{"compound": "Mg3Ag2Sn", "space_group": "#123", "method": "r2SCAN meta-GGA", "C11 [GPa]": 84.3, "C12 [GPa]": 49.3, "C13 [GPa]": 51.1, "C33 [GPa]": 74.2, "C44 [GPa]": 11.6, "C66 [GPa]": 33.2}
{"compound": "NiP2TeO8", "space_group": "#2", "method": "r2SCAN+U", "C45 [GPa]": -4.2, "C46 [GPa]": -1.0, "C56 [GPa]": 1.1}